Calculations on Pb3TiO5 (P4/nmm) with r²SCAN+rVV10 yield a magnetization M of 0.0 μB/atom.
With r²SCAN with spin–orbit coupling, we obtain for GaTe (gallium telluride) (R-3m, rhombohedral) (remark: The undoped crystal's own electrons and holes change the coefficient by 10 μV/K or more up to 10¹⁸ per cm³ at 600 K and up to 10¹⁹ at 900 K, and the second set's often at heavier doping and lower temperature too. Those values, of which some even have their sign reversed, hang on the gap, and on giving electrons and holes the same relaxation time. r2SCAN usually makes a gap too narrow. HSE06 gives these bands a gap of 0.69 eV) an intrinsic thermopower at 300 K of -23 μV/K, an intrinsic thermopower at 600 K of -54 μV/K and an intrinsic thermopower at 900 K of -63 μV/K.
With r2SCAN, we obtain for a configurationally random alloy of AgIn<sub>0.1</sub>Ga<sub>0.9</sub>O<sub>2</sub> (R-3m, rhombohedral) a formation energy of -1.4 eV/atom.
With r²SCAN+U shifted to the HSE06 gap, we obtain for Sr<sub>2</sub>ZrVO<sub>6</sub> (P2<sub>1</sub>/c, monoclinic) a refractive index in the long-wavelength limit of 2.16, an ion-clamped dielectric constant of 4.67, a refractive index at a wavelength of 589 nm of 2.30, a birefringence in the long-wavelength limit of 0.018, a birefringence value (Δn) at λ = 589 nm of 0.055 and a direct absorption onset at α = 1 μm⁻¹ of 2.66 eV.
With HSE06 with spin–orbit coupling, we obtain for n-type conduction in AgMg<sub>2</sub>GaSe<sub>4</sub> (I-42m, tetragonal) a thermopower at 300 K for a doping level of 1e+18 cm⁻³ of -274 μV/K, a thermopower at 300 K for a doping level of 1e+19 cm⁻³ of -107 μV/K and a thermopower at 300 K for a doping level of 1e+20 cm⁻³ of -28 μV/K.
Calculations on AgZrO(PO4) (C2/c) with r2SCAN yield an energy above hull (E<sub>hull</sub>) of 39 meV per atom, a cohesive energy of 5.79 eV/atom and a theoretical density of 4.84 g/cc.
With r2SCAN, we obtain for amorphous B<sub>0.47</sub>Si<sub>0.31</sub>Ge<sub>0.22</sub>O<sub>1.765</sub> (remark: a learned potential made the glass) a zero-frequency dielectric constant of 3.871.
With r2SCAN, we obtain for TiNb<sub>2</sub>C<sub>3</sub> (C2/m, monoclinic) a R(450 nm) of 37 %, a R(550 nm) of 34 %, a R(633 nm) of 38 % and a R(650 nm) of 38 %.
With r2SCAN, we obtain for a (110) slab of MnAuCuAl (F-43m, cubic) (film thickness 8.6 Å) a calculated VBM–CBM gap of 0.0 eV.
With r2SCAN, we obtain for Na<sub>2</sub>Se<sub>3</sub> (sodium triselenide) (Pnma, orthorhombic) a formation energy of -0.8 eV/atom.
With r2SCAN, we obtain for a (100) slab of Mg<sub>2</sub>TiIr<sub>5</sub>B<sub>2</sub> (P4/mbm, tetragonal) (top layer B, then Ir) a work function of 5.0 eV.
Calculations on InGaSeTe (R3m, rhombohedral) with PET-OMAD-S+D3(BJ) (machine-learned potential) yield a formation energy of -0.3 eV/atom.
With HSE06, we obtain for AgInSTe (I2<sub>1</sub>2<sub>1</sub>2<sub>1</sub>, orthorhombic) a calculated VBM–CBM gap of 1.2 eV.
With MACE-MPA-0 (machine-learned potential), we obtain for AgMn2GaTe4 (I-42m) (remark: not the ground state) a lowest zone-center optical phonon frequency (negative if imaginary) of 41.29 cm-1.
Calculations on NiTi<sub>6</sub>N<sub>4</sub> (Cmcm, orthorhombic) with r2SCAN yield a closest Ti–N contact distance of 2.03 Å and a closest Ni–Ti contact distance of 2.42 Å.
With r2SCAN, we obtain for Ru-99 Mossbauer data on TaCoRuIn (F-43m, cubic) a δ<sub>IS</sub> (Ru, rel. to Ru metal) of -0.22 mm/s, a nuclear quadrupole coupling constant of ruthenium of -0.04 mm/s, an EFG V<sub>zz</sub> (Ru) of -0.53 ×10²¹ V/m² and an asymmetry parameter of the electric field gradient at Ru of 0.00.
Calculations on ErZnAl (P6<sub>3</sub>/mmc, hexagonal) with r2SCAN yield an Im ε<sub>inter</sub> at ħω = 0.5 eV of 31, an Im ε<sub>inter</sub> at ħω = 0.75 eV of 14, an Im ε<sub>inter</sub> at ħω = 1 eV of 14, an Im ε<sub>inter</sub> at ħω = 1.25 eV of 28, an Im ε<sub>inter</sub> at ħω = 1.5 eV of 23 and an Im ε<sub>inter</sub> at ħω = 2 eV of 11.
Calculations on Sr<sub>2</sub>NF (strontium nitride fluoride) (R-3m, rhombohedral) with r²SCAN+rVV10 yield a theoretical density of 4.66 g/cc, an E<sub>hull</sub> (compound itself excluded from the hull) of -67 meV per atom and a cohesive energy of 4.52 eV/atom.
With r2SCAN, we obtain for Hf4InC2Te (P-6m2) an occupied C 2p band centre relative to E<sub>F</sub> of -3.76 eV, a Te 5s electron count per atom (filled states) of 1.6, an occupied Te 5s band centre relative to E<sub>F</sub> of -12.83 eV, a Te 5p electron count per atom (filled states) of 4.3 and an occupied Te 5p band centre relative to E<sub>F</sub> of -4.49 eV.
With r²SCAN+rVV10, we obtain for Ba<sub>3</sub>Pt<sub>2</sub>Sb<sub>4</sub> (C2/m, monoclinic) an absorption cross section per unit volume of a small sphere in water from 400 to 700 nm of 14 μm²/μm³ and an absorption cross section per unit volume of a small sphere in water from 700 to 1350 nm of 4.3 μm²/μm³.
With r²SCAN+rVV10, we obtain for Au<sub>3</sub>TaTe<sub>4</sub> (P-43m, cubic) an average Au Bader charge of -0.40 e, an average Ta Bader charge of 1.45 e and an average Te Bader charge of -0.07 e.
With r²SCAN+rVV10, we obtain for Pd<sub>2</sub>IrSe<sub>6</sub> (C2/m, monoclinic) a density of states at the Fermi level of 0.24 per eV per atom.
Calculations on C<sub>12</sub>H<sub>14</sub>MoO<sub>3</sub>Si (P-1, triclinic) with r²SCAN+rVV10 shifted to the HSE06 gap yield a direct absorption onset at α = 1 μm⁻¹ of 3.76 eV, a calculated absorption onset energy minus bandgap of 0.03 eV, a direct absorption onset at α = 10 μm⁻¹ of 3.82 eV, a direct absorption coefficient at 589 nm of 0.00 per μm and a limiting efficiency of a 0.5-micrometre-thick solar cell based on the direct absorption spectrum of 0.4 %.
With r2SCAN, we obtain for In<sub>5</sub>GaNAs<sub>5</sub> (Cm, monoclinic) (under 6 GPa pressure) a V/N of 23 Å³ per atom.